Q: What does DFT (r2SCAN) give for Al2Ni8P in Immm?
A: The Re(ε) at 633 nm is -6.8 and the absorptive part ε2 of the complex permittivity for 633 nm light is 17.

Q: What does r²SCAN+rVV10 with HSE06 band edges give for a selenium-site vacancy (V_Se) in AsHgInSe in R3m (growth conditions most conducive to defect formation) (remark: further charges may be stable)?
A: The defect formation energy at the valence band maximum (q = +2) is 0.59 eV, the defect formation energy at the valence band maximum (q = +1) is 0.79 eV and the defect formation energy at the valence band maximum (q = 0) is 0.99 eV.

Task: estimate the DFT-PBEsol result for MgZnGe2As4 in Pc.
Answer: volume 23.5 A^3/atom

Task: estimate the DFT (r2SCAN) result for Ba3Au4 in Cmcm.
Answer: reflectivity at 450 nm 41 %, reflectivity at 550 nm 50 %, reflectivity at 633 nm 55 % and reflectivity at 650 nm 54 %

Task: estimate the r²SCAN+U result for TiV3O8 in P1.
Answer: Curie point Tc 34 K, mean-field ordering temperature 128 K, Weiss temperature 121 K and bandwidth of spin-wave excitations 131 meV

Task: estimate the DFT (r2SCAN) result for Dy3InS6 in Pnnm.
Answer: average Bader charge of Dy 1.96 e, average Bader charge of In 1.44 e and average Bader charge of S -1.22 e

Q: What does DFT-PBEsol give for HfNiRu2Zr2 in I4mm?
A: The volume is 16.5 A^3/atom.

Task: estimate the DFT (r2SCAN) result for CuGe6Ho2 in Amm2.
Answer: reflectivity at 450 nm 60 %, reflectivity at 550 nm 63 %, reflectivity at 633 nm 63 % and reflectivity at 650 nm 64 %

Q: What does hybrid DFT (HSE06) give for TiN(111)/4H-SiC(0001) interface with interstitial hydrogen (at a coverage of 3.05 × 10¹⁴ atoms cm⁻²) (remark: an idealized interface; the same calculation in r2SCAN failed its lab check on Si and Ge)?
A: The ΔSBH for electrons (doped − undoped) is -0.37 eV.

Task: estimate the DFT (r2SCAN) result for Ba2Cl2Cu3O4 in I4/mmm.
Answer: elastic stiffness constant C11 181 GPa, elastic stiffness constant C12 76.5 GPa, elastic stiffness constant C13 30.0 GPa, elastic stiffness constant C33 39.5 GPa, elastic stiffness constant C44 15.8 GPa and elastic stiffness constant C66 34.8 GPa

Q: What does DFT-PBEsol give for TlY3 in Pm-3m (+1.5% biaxial (111) strain at constant perpendicular cell length) (remark: without LO-TO splitting)?
A: The highest-frequency Γ mode without LO–TO splitting is 168 cm-1.

Task: estimate the DFT (r2SCAN) result for the 197Au Mössbauer spectrum of ThCu4Au in F-43m.
Answer: quadrupole splitting ΔEQ of Au 0.00 mm/s